Computed values

β-InSe in P63/mmc by derived from AMSET without the carriers' screening of phonons (r²SCAN's bands fitted to HSE06's, with spin-orbit coupling), and from the phonons' Boltzmann equation (r²SCAN+rVV10) -> maximum p-type thermoelectric figure of merit at 600 K (κL scaled from 300 K) 0.12